amorphous Si0.741C0.123N0.136:H (19 at.% H, density 2.290 g/cm³) | r2SCAN+rVV10 (remark: a learned potential made the glass; the alloy has partly unmixed) | hydrostatic pressure: 0.3 GPa